Simulation summary

| Compound | Space group | Method | Magnetisation μ0M [T] | Spin polarization ratio at the Fermi level [%] |
|---|---|---|---|---|
| K3PbPu3S8 | R-3m, rhombohedral | r2SCAN+rVV10 | 0.13 | 17 |